First-principles data

[r2SCAN] tungsten triselenide (No. 57): cell volume (16 atoms) = 668.1 Å³
[HISS] HgSn3S2Te2 (Cm): cell volume (Z = 2) = 496.8 Å³
[r2SCAN+rVV10] Ba₃Hf₃GeS₁₀ (No. 2): cell volume (34 atoms) = 850.3 Å³, volume per atom = 25.01 Å³
[r2SCAN+U] Li2SrUF8 (I-4): cell volume (24 atoms) = 318.0 Å³, volume per atom = 13.25 Å³
[r2SCAN+U] MgNi₄O₈ (No. 166): cell volume (hexagonal axes, 39 atoms) = 404.8 Å³
[r2SCAN] WPd₂ (No. 71): cell volume = 88.98 Å³, number of formula units Z = 2
[HSE06+D3] Bi₂Sb₄Se₉ (No. 2): cell volume = 418.4 Å³, number of formula units Z = 1
[r2SCAN] Fe2MnGa (Fm-3m): cell volume = 204.0 Å³, number of formula units Z = 4
[LDA] Pb₃S₂Cl₂ (No. 12): cell volume = 409.2 Å³, number of formula units Z = 2
[PET-OMat-S (machine-learned potential)] SrCoCuZn (No. 160): cell volume (hexagonal axes, Z = 3) = 242.0 Å³
[r2SCAN] YbFe₂Al₁₀ (No. 63): cell volume (52 atoms) = 796.6 Å³
[PET-OMat-S (machine-learned potential)] GaAlAsSb (No. 160): cell volume (hexagonal axes) = 320.3 Å³, number of atoms in the cell = 12
[MACE-MPA-0 (machine-learned potential)] CdHgZn₃Se₅ (No. 160): cell volume (hexagonal axes) = 789.1 Å³, number of formula units Z = 3
[PBE] TiC2O6 (C222): cell volume = 210.5 Å³, number of formula units Z = 2
[AM05] CaAg₂SiSTe₃ (No. 8): cell volume = 455.9 Å³, number of formula units Z = 2
[CHGNet 0.3.0+D3(BJ) (machine-learned potential)] uranium difluoride dioxide (No. 166): cell volume (hexagonal axes, Z = 3) = 243.7 Å³
[PBEsol] Rh₈Ni (No. 139): cell volume (18 atoms) = 237.8 Å³, volume per atom = 13.21 Å³
[PBEsol] vacancy-ordered double perovskite cesium hexachlorostannate(IV) (No. 225): cell volume = 1108 Å³, number of atoms in the cell = 36
[r2SCAN+rVV10] Ba₂Au₃InSb₄ (No. 115): cell volume = 275.7 Å³, number of formula units Z = 1
[r2SCAN] HfWO₄ (No. 113): cell volume (Z = 4) = 285.6 Å³
[r2SCAN+U] dimanganese silicate (No. 62): cell volume = 325.6 Å³, number of formula units Z = 4
[PBEsol] TiCr3S6 (R3): cell volume (hexagonal axes) = 472.8 Å³, number of formula units Z = 3, volume per atom = 15.76 Å³
[r2SCAN] NaLi₂AsO₄ (No. 31): cell volume (16 atoms) = 182.1 Å³, volume per atom = 11.38 Å³
[r2SCAN] Na2LiSb (Fm-3m): cell volume (Z = 4) = 387.7 Å³